Ba2MgSi2O7 (space group P-421m, #113) by r²SCAN → largest electro-optic tensor element r_ij 0.37 pm/V, largest product of the cubed refractive index and the Pockels coefficient 1.76 pm/V, max. EO figure of merit n³r/ε_r (ε_r parallel to the field) 0.22 pm/V
Ca2InAlS5 (space group Cmc21), electrons by HSE06 + SOC → S at carrier concentration 1e+18 cm⁻³ and T = 300 K -570 μV K⁻¹, S at carrier concentration 1e+19 cm⁻³ and T = 300 K -372 μV K⁻¹, S at carrier concentration 1e+20 cm⁻³ and T = 300 K -181 μV K⁻¹, S at carrier concentration 1e+21 cm⁻³ and T = 300 K -39 μV K⁻¹
MoSi2-type Au2Al by r²SCAN → average QTAIM atomic volume of Au 21.3 Å3, average QTAIM atomic volume of Al 6.5 Å3
Pu4ZrO10 (space group R-3m) by r²SCAN → conduction-band effective mass parallel to the ab plane 4.0 mₑ
YSc2Zr (space group C2/m, #12) by r²SCAN → mean atomic volume 27 A^3/atom
MnInAlSe4 (space group I-4, #82) by r2SCAN+rVV10 and HSE06 → maximum longitudinal piezoelectric stress coefficient 0.21 C m⁻², largest longitudinal piezoelectric charge coefficient 4.1 pC/N, maximum shear piezoelectric coefficient d 9.3 pC/N, magnitude of the hydrostatic piezoelectric strain constant 0.0 pC/N, longitudinal g_max 53.4 mV m/N, largest electromechanical coupling k_t² 0.8 %
Ti3NiIr2Al3 (space group P-62m, #189) by r²SCAN → DOS at the Fermi level 0.18 per eV per atom
Fe2Ga2Se5 (space group P-3m1, #164) by rVV10 (remark: not the ground state) → magnetic moment 0.7 μ_B/atom
CsK2ScCl6 (space group R3, #146) by r2SCAN+rVV10 → energy above the convex hull 69 meV atom⁻¹, cohesive energy (E_coh) 3.86 eV atom⁻¹, crystallographic density D_x 2.36 g/cm³
Sc3ZrCo4 (space group P4/mmm, #123) by r²SCAN → principal EFG component V_zz at the Zr site 0.03 ×10²¹ V/m², principal EFG component V_zz at the Co site 0.39 ×10²¹ V/m², EFG asymmetry (Co) 0.99, Co NQCC (absolute value) 3.92 MHz, highest Co NQR frequency 0.751 MHz
Sr2LaPd9 (space group P63/mmc, #194) by r²SCAN → principal EFG component V_zz at the Sr site 0.57 ×10²¹ V/m², EFG asymmetry (Sr) 0.00, Sr NQCC (absolute value) 4.21 MHz, highest Sr NQR frequency 0.701 MHz, principal EFG component V_zz at the La site 12.9 ×10²¹ V/m², EFG asymmetry (La) 0.00
CrGeSe3 (space group R-3) by r2SCAN+rVV10 → magnetic moment 0.6 μ_B/atom
Y3Ni2Rh7 (space group R-3m, #166) by r²SCAN → avg. Bader charge (Y) 1.73 e, avg. Bader charge (Ni) -0.11 e, avg. Bader charge (Rh) -0.71 e
Cd2(SeO4)(OH)2 (space group C2/c, #15) by r²SCAN → electron occupation of the 4d subshell per cadmium atom 9.9, DOS-weighted average of E − E_VBM over occupied Cd 4d states -5.86 eV, electron occupation of the 1s subshell per hydrogen atom 0.3, DOS-weighted average of E − E_VBM over occupied H 1s states -5.26 eV, electron occupation of the 4p subshell per selenium atom 1.4, DOS-weighted average of E − E_VBM over occupied Se 4p states -5.60 eV
Ba2Au2HgH6 (space group C2/m, #12) by HSE → calculated band-gap energy 1.1 eV
InSbSe (space group Cm) by r2SCAN and r2SCAN+rVV10 → wavenumber of the highest-lying longitudinal polar phonon 215 cm⁻¹